Task: estimate the DFT-r2SCAN result for Mg2 Zn15 Zr2 in R3̄m, no. 166.
Answer: wavelength (dip in reflectance) 610 nm and reflectance (dip in reflectance) 56 %

Q: What does DFT-r2SCAN give for Cu1 Hf4 P2 Pd1 in Pm, no. 6?
A: The wavelength (dip in reflectance) is 500 nm and the reflectance (dip in reflectance) is 39 %.